Simulation summary

Ca2Cu4GeAs3 (space group P-4m2) / r2SCAN meta-GGA / bulk modulus 88 GPa
ThCr2Si2-type SrCo₂P₂ / r2SCAN meta-GGA / bulk modulus 91 GPa